DFT results

| Crystal | Symmetry | System | Method | Result |
|---|---|---|---|---|
| Hf$_{2}$Zr$_{2}$Mn$_{3}$ | P6/mmm | - | r²SCAN | largest atomic moment 3.36 μB; magnetisation 0.21 T; size of the spin polarisation at Fermi level 4 %; lead of parallel spins over the best other order -195 meV per magnetic atom |
| AgCu$_{2}$PS$_{4}$ | Pmn2$_{1}$ | inner-shell 2p3/2 electrons of S atoms | HSE06 | binding energy from the valence band top 161.60 eV |
| Ba$_{2}$PdPt$_{4}$Sb$_{3}$ | P$\bar{4}$m2 | - | r²SCAN | reflectance (450 nm) 44 %; reflectance (550 nm) 51 %; reflectance (633 nm) 46 %; reflectance (650 nm) 46 % |
| GaAl$_{3}$N$_{4}$ | P$\bar{4}$3m | N vacancy | r2SCAN with HSE06 band edges | transition level above valence band (0/-1) 4.48 eV; transition level below conduction band (0/-1) 0.15 eV |
| La$_{2}$Pd$_{3}$ZnGa$_{4}$ | P$\bar{4}$m2 | - | r²SCAN | unscreened plasma energy of free electrons 4.40 eV; least unscreened plasma energy over polarisations 3.33 eV; lowest plasmon 12.79 eV; plasmonic quality −ε1/ε2 at 633 nm 0.59; sunlight absorbed by an opaque piece 35 %; daylight through a 10 nm film 34 % |
| La2SbP | P4/mmm | - | r2SCAN+rVV10 | reflectance (450 nm) 35 %; reflectance (550 nm) 32 %; reflectance (633 nm) 34 %; reflectance (650 nm) 34 % |
| Mg$_{8}$ZnN$_{6}$ | P6$_{3}$/mcm | - | r²SCAN | density 3.07 g/cm³; energy above competing phases 51 meV/atom; cohesive energy 3.71 eV/atom |
| orthorhombic BaNi$_{2}$P$_{4}$ | - | - | r²SCAN | rms displacement along one axis at 0 K (Ba) 0.039 Å; rms displacement along one axis at 0 K (Ni) 0.042 Å; rms displacement along one axis at 0 K (P) 0.047 Å |
| Ca3Ni3Ge | Cmcm | - | r²SCAN | colour CIELAB (L*) 78; colour CIELAB (a*) -1; colour CIELAB (b*) 4; colour CIELAB (C*) 5 |
| LaCu$_{4}$In | F$\bar{4}$3m | under biaxial strain of +2% in the (001) plane, other dimensions fixed | PBEsol | lowest optical phonon at the zone centre (negative if imaginary) 94.77 cm⁻¹ |
| C$_{8}$H$_{5}$NiS$_{5}$ | P2$_{1}$ | - | PBEsol+SOC | largest spin moment on one atom 0.354 μB; largest orbital moment on one atom, in size 0.022 μB |
| CsRb$_{2}$CoCl$_{5}$ | I4/mcm | - | r2SCAN+U+rVV10 | quadrupole coupling size (Rb) 12.4 MHz; highest NQR line (Rb) 6.22 MHz; field gradient Vzz (Co) -1.95 ×10²¹ V/m²; field gradient's asymmetry (Co) 0.00; quadrupole coupling size (Co) 19.8 MHz; highest NQR line (Co) 4.25 MHz |